Computed values

## CaFe2Al [Pmma]
DFT (r2SCAN) results
E_form: -0.04 eV atom⁻¹

## HfAg [P4/nmm]
PBEsol + spin-orbit coupling results
Tc assuming an effective Coulomb repulsion μ* of 0.10: 0.00 K
Tc assuming an effective Coulomb repulsion μ* of 0.16: 0.00 K

## Mg2NiO3 [P-3m1]
r2SCAN+U results
remark: without LO-TO splitting
highest optical phonon frequency at Γ: 644 1/cm

## ScCu2 [I4/mmm]
DFT (r2SCAN) results
CIE 1976 lightness: 72
a* coordinate in CIELAB color space: 2
CIELAB b*: -7
colour coordinate C* (CIELAB): 7

## NiPdAs [Pnma]
DFT (r2SCAN) results
interband contribution to ε2 at 0.5 eV: 83
interband contribution to ε2 at 0.75 eV: 35
interband contribution to ε2 at 1 eV: 30
interband contribution to ε2 at 1.25 eV: 26
interband contribution to ε2 at 1.5 eV: 27
interband contribution to ε2 at 2 eV: 22

## Sc5Rh4Sn [P4/mmm], (110) surface, 4.4 Å film
hybrid DFT (HSE06) results
WF: 3.64 eV

## LaRhPtP2 [P4/nmm]
DFT (r2SCAN) results
magnitude of the Rh spin magnetic moment with spin-orbit coupling: 0.39 Bohr magnetons

## CaRh2GaSi [P4/nmm]
hybrid DFT (HSE06) results
calculated band-gap energy: 0.00 eV

## Ag3FeCl2F6 [C2/m]
r2SCAN+U results
Drude plasma energy ħΩ_p: 0.66 eV
Fermi-surface rms average of vF: 1.23 ×10⁵ m/s
figure of merit ρ0λ: 151 ×10⁻¹⁶ Ω m²
minimum unscreened plasma frequency: 0.50 eV
max. plasma freq.: 0.89 eV
ρλ product along the best axis: 90.7 ×10⁻¹⁶ Ω m²

## NaFeAl4O8 (100) [P2/m]
r2SCAN+U results
remark: may be polar
surface energy: 1.36 J/m²

## CaGa4O7 [C2/c]
DFT (r2SCAN) results
n(Ga 4s) per atom summed over filled states: 0.5
centroid of the occupied Ga 4s PDOS (E_VBM = 0): -5.46 eV
n(Ga 4p) per atom summed over filled states: 0.7
centroid of the occupied Ga 4p PDOS (E_VBM = 0): -3.13 eV
n(O 2p) per atom summed over filled states: 5.0
centroid of the occupied O 2p PDOS (E_VBM = 0): -2.08 eV

## SrMg2Au4Zn [R-3m]
DFT (r2SCAN) results
interband contribution to ε2 at 0.5 eV: 66
interband contribution to ε2 at 0.75 eV: 37
interband contribution to ε2 at 1 eV: 25
interband contribution to ε2 at 1.25 eV: 39
interband contribution to ε2 at 1.5 eV: 30
interband contribution to ε2 at 2 eV: 24

## ordered Ge0.5Si1.5C3 [Cm]
hybrid DFT (HSE06) results
calculated band-gap energy: 0.00 eV

## Fddd SrN6(011) with a P-4m2 InGaAs2(100) [zincblende (110)] overlayer
r2SCAN+rVV10 results
separation work: 0.581 J/m²
smallest cross-interface atomic separation: 2.14 Å
interface dipole potential step ΔV: 0.615 eV

## C9H7NS2 [P21/c]
r2SCAN+rVV10 results
hole effective mass along [010]: 15 m_e
hole effective mass at 30° from the a* axis: 19 m_e
mh* at 11° from [10−1]: 28 m_e

## BeCdSn2P4 [I-4], (121) surface
DFT (r2SCAN) results
surface energy: 0.78 J/m²